Simulation summary

When Fe4CuZn4 intermetallic (space group I4/mmm, tetragonal) is calculated with r2SCAN, the interband ε2 (0.5 eV) is 51, the interband ε2 (0.75 eV) is 27, the interband ε2 (1 eV) is 18, the interband ε2 (1.25 eV) is 16, the interband ε2 (1.5 eV) is 17 and the interband ε2 (2 eV) is 14.
We ran r2SCAN on FeCo intermetallic (space group P4mm, tetragonal) and found that its net magnetic moment is 2.37 μB per atom. When FeCo (CsCl type (B2), Pm-3m) is measured, the saturation moment per atom is 2.35 μB (atomically ordered).